Computed values

rhombohedral sodium bismuth sulfide in R3m | DFT-PBEsol | unit-cell volume (hexagonal axes) 287.2 Å³ | number of atoms in the cell 12
wurtzite InN in P63mc | r²SCAN+D4 | unit-cell volume 61.85 Å³ | number of formula units Z 2